Crystal; Space group; Theory; Unit cell volume [Å³]; Number of formula units Z
Co2Cu5; C2/m; EAM (force field); 162.9; 2